Simulation summary

Calculations on Rb4Np3HfS8 (R-3m) with r²SCAN+rVV10 yield a magnetic moment per atom of 0.00 μ_B/atom.